Calculations on Nb4Cu3 (P6/mmm) with PBEsol+DMFT yield an electronic heat capacity coefficient γ of 19.586 mJ/(mol K²).
With DFT (r2SCAN), we obtain for SrCa2N2 (P-3m1) a vibrational entropy (50 K) of 14.0 J/(mol K), a vibrational entropy (100 K) of 42.0 J/(mol K), a vibrational entropy (200 K) of 96.0 J/(mol K), a vibrational entropy (298 K) of 137.0 J/(mol K), a vibrational entropy (600 K) of 218.0 J/(mol K) and a vibrational entropy (1000 K) of 280.5 J/(mol K).